Simulation summary

B₅N₂P₂As [I-4m2, #119] by MACE-MPA-0 (machine-learned potential) -> cell volume V (20 atoms) 194.9 Å³
Rb₂Li₄Ac₂BiSb₃ [Cm, #8] by PET-MAD-S 1.6 (machine-learned potential) -> volume of the unit cell (24 atoms) 779.1 Å³
Hf₂N₂Te [P-3m1, #164] by TPSS -> unit-cell volume 81.90 Å³, number of atoms in the cell 5
TiCoSi [P-62m, #189] by PET-OMat-S (machine-learned potential) -> cell volume V 116.7 Å³, number of atoms in the cell 9, volume per atom 12.97 Å³
SnGe₅Se₃TeS₂ [Cm, #8] by PBEsol -> unit cell volume (Z = 2) 540.1 Å³, volume per atom 22.50 Å³
AgBi2O2Br3 [I4/mmm] by r²SCAN+rVV10 -> unit cell volume 354.2 Å³, number of formula units Z 2
ZnFe₄CrO₈ [I-4m2, #119] by r²SCAN+U -> cell volume V 303.8 Å³, number of formula units Z 2
Zr₂TiFe₃ [R-3m, #166] by PET-OMat-S (machine-learned potential) -> unit cell volume (hexagonal axes, Z = 3) 274.8 Å³, volume per atom 15.27 Å³
InGa₂Al₃Sb₆ [P3m1, #156] by AM05 -> unit-cell volume 361.5 Å³, number of atoms in the cell 12
InGa₅Sb₆ [P3m1, #156] by r2SCAN -> unit cell volume (Z = 1) 358.5 Å³
Y₄CuAg₂Al [R-3m, #166] by r2SCAN -> unit cell volume (hexagonal axes, Z = 3) 555.1 Å³, volume per atom 23.13 Å³
YLu₂Sc₃Pd₆ [Immm, #71] by r2SCAN -> unit cell volume 460.4 Å³, number of formula units Z 2, volume per atom 19.18 Å³
Sr3La3P3Te2Se [Cm] by PBEsol -> cell volume (24 atoms) 724.4 Å³
Sr₂SnBi₂ [P4/mbm, #127] by r²SCAN+rVV10 -> volume of the unit cell (Z = 2) 341.9 Å³
Sn₂GeSi [P-4m2, #115] by r2SCAN -> conventional cell volume (4 atoms) 111.7 Å³
V₃S₂ [I4/mmm, #139] by r²SCAN+rVV10 -> volume of the conventional unit cell (Z = 2) 145.9 Å³
hcp hafnium by PBE -> volume of the unit cell (2 atoms) 45.07 Å³
LiRu₂Tl [I4/mmm, #139] by SevenNet-l3i5 (machine-learned potential) -> cell volume (Z = 2) 125.3 Å³
BeFeF₄ [I4₁/amd, #141] by r²SCAN+U -> volume of the unit cell (Z = 4) 249.8 Å³, volume per atom 10.41 Å³
ZnGe2O5 [C2/c] by MACE-MPA-0 (machine-learned potential) -> unit cell volume (Z = 4) 376.7 Å³, volume per atom 11.77 Å³
CsKSeS [P3m1] by SCAN -> cell volume V (4 atoms) 151.2 Å³
LaIr3 [R-3m] by r²SCAN0 -> unit cell volume (hexagonal axes, 36 atoms) 655.6 Å³, volume per atom 18.21 Å³
Ni₃CdBiS₂ [R-3m, #166] by r2SCAN -> cell volume V (hexagonal axes) 351.1 Å³, number of formula units Z 3
Na₂InGaS₄ [I-4, #82] by r2SCAN -> volume of the conventional unit cell 394.6 Å³, number of formula units Z 2
Sr2Ge [P-62m] by r²SCAN-L -> volume of the conventional unit cell 301.9 Å³, number of formula units Z 3
K₅Sr₂P₃ [Fmmm, #69] by LDA -> unit cell volume (40 atoms) 1242 Å³
BaScGeH [P-6m2, #187] by PBEsol -> volume of the conventional unit cell (4 atoms) 87.42 Å³, volume per atom 21.86 Å³
Sc₄ZrS [C2/c, #15] by PET-MAD-S 1.6 (machine-learned potential) -> unit cell volume 557.7 Å³, number of formula units Z 4, volume per atom 23.24 Å³
Ba₂RhNbO₆ [Cmcm, #63] by r2SCAN -> unit cell volume 534.4 Å³, number of formula units Z 4
VMo₂CrN₄ [P-6m2, #187] by LDA -> unit cell volume (Z = 1) 70.41 Å³
Cs₂MgH₄ [I4/mmm, #139] by PBEsol -> cell volume (14 atoms) 261.0 Å³
FeGa₂Si [P6₃/mmc, #194] by HSE06 -> cell volume V 106.3 Å³, number of formula units Z 2